Simulation summary

W2RhZn in Pmmn / r2SCAN / unit cell volume (Z = 2) 117.3 Å³ / volume per atom 14.66 Å³
hexagonal close-packed elemental ruthenium / EAM (force field) / unit cell volume 27.16 Å³ / number of atoms in the cell 2
Pt4Sc2SiGe in Amm2 / MS1 / conventional cell volume 256.5 Å³ / number of formula units Z 2
ScV2O4 in I41/amd / r2SCAN / unit cell volume 315.0 Å³ / number of formula units Z 4
Fe2WCSn in P4/mmm / r2SCAN+rVV10 / cell volume V 64.88 Å³ / number of atoms in the cell 5
YIrAl in P-62m / r2SCAN / volume of the conventional unit cell (9 atoms) 171.8 Å³
Nb2SnPb3O9 in P-3m1 / PBEsol / cell volume V (Z = 1) 226.3 Å³
IrSbTe in Pmn2_1 / MACE-MPA-0 (machine-learned potential) / unit-cell volume (6 atoms) 140.8 Å³
Cu2MgO4 in I41/a / LDA / unit cell volume (Z = 4) 257.9 Å³
MgMnPt6 in P4/mmm / r2SCAN / cell volume V (8 atoms) 120.3 Å³ / volume per atom 15.04 Å³
ZrTiSr2O6 in C2/m / SOGGA / unit cell volume 254.2 Å³ / number of formula units Z 2
GeSc2Te4 in I-4m2 / PET-OMAD-S (machine-learned potential) / cell volume (Z = 2) 391.7 Å³
C8H5ClN4 in P-1 / r2SCAN+D3(BJ)-ATM / conventional cell volume (Z = 2) 401.6 Å³
Ag4TeSe in P4mm / MACE-MPA-0 (machine-learned potential) / volume of the unit cell (6 atoms) 167.4 Å³
PdGe2 in Cmce / r2SCAN / unit cell volume (Z = 8) 417.4 Å³
ZnPdRhY in F-43m / r2SCAN+D3(BJ)-ATM / volume of the conventional unit cell 268.7 Å³ / number of formula units Z 4